DFT results

DFT (r2SCAN) predicts that YSc3Hf4Ag4 (Cm) has a volume of the unit cell (24 atoms) of 511.0 Å³. DFT-PBEsol gives epsilon-In2S3 a unit cell volume (hexagonal axes, Z = 6) of 659.1 Å³. DFT (r2SCAN) gives AlMn6Si (C2/m, #12) a volume of the unit cell of 212.0 Å³, a number of atoms in the cell of 16 and a volume per atom of 13.25 Å³. r²SCAN+rVV10 gives FePt2Ni (P4/mmm, #123) a unit-cell volume (Z = 1) of 53.50 Å³. DFT (r2SCAN) predicts that ScF3 (P6322, #182) has a volume of the unit cell (8 atoms) of 108.9 Å³ and a volume per atom of 13.61 Å³. DFT (r2SCAN) gives NaPb2O4 (R-3m) a unit cell volume (hexagonal axes, 42 atoms) of 688.4 Å³. DFT (r2SCAN) predicts that KLuC2O6 (C2/c, #15) has a volume of the conventional unit cell (40 atoms) of 503.6 Å³. r²SCAN+rVV10 predicts that KRb2Ge3Cl9 (P-1, #2) has a volume of the conventional unit cell (30 atoms) of 866.1 Å³.